| Compound | Space group | Case | Theory | Remark | Result |
|---|---|---|---|---|---|
| Al3 B4 La1 O12 | R32 | - | HSE06 | - | calculated smallest valence-to-conduction band separation at the same k-point 7.26 eV; calculated band gap with SOC 7.07 eV |
| Be16Ge8Si8SbP31 | P1 | - | r²SCANh | - | calculated band gap 1.47 eV |
| Al3 As4 In2 Sb1 | I4̄m2 | Al_As× (site 1 of 2), 30-atom cell | r²SCAN+D3(BJ)-ATM | doubtful: the moment doesn't fit the electron count, so bands are partly filled on this k-mesh | calculated largest E_g near the Fermi energy 0.754 eV; calculated energy gap between occupied and unoccupied states 0.000 eV |
| Be2 C1 | Fm3̄m | V_C | r²SCAN with HSE06 band edges | further charges may be stable | emission FWHM at 300 K for hole capture in charge state +1 0.48 eV |
| F1 Rh1 Se3 Sr2 | P2₁/c | - | r²SCAN | - | calculated band gap 0.72 eV |
| Mg2 Pd9 V1 | P4/mmm | - | r²SCAN | - | avg. Bader vol. (Mg) 5.4 Å³; avg. Bader vol. (V) 9.9 Å³; avg. Bader vol. (Pd) 17.6 Å³ |
| Bi3 Cl1 O4 | C2/c | electron transport | r²SCAN + SOC | - | thermoelectric power at 300 K and a carrier density of 1e+18 cm⁻³ -437 uV/K; thermoelectric power at 300 K and a carrier density of 1e+19 cm⁻³ -250 uV/K; thermoelectric power at 300 K and a carrier density of 1e+20 cm⁻³ -106 uV/K |
| C2 Co1 Mn1 Sc1 | I4̄m2 | - | r²SCAN | - | rigidity modulus 95.0 GPa; Young's modulus 239 GPa; Poisson ratio 0.26; theoretical density 5.90 g/cm3; bulk modulus of elasticity 160 GPa; universal anisotropy 1.5 |
| CsCeCdSe3 | Cmcm | - | r²SCANh | - | spin magnetic moment of Ce 1.02 μ_B |
| Au4 Bi4 Si1 Sn1 | Pm | - | SG4 | - | formation enthalpy 0.02 eV/atom |
| La4InSnO | Cmcm | - | r²SCAN | - | magnetization M 0.07 Bohr magnetons per atom |
| InGaPSb | P2221 | - | PET-MAD-S 1.6 (machine-learned potential) | - | V/N 27.1 Å3/atom |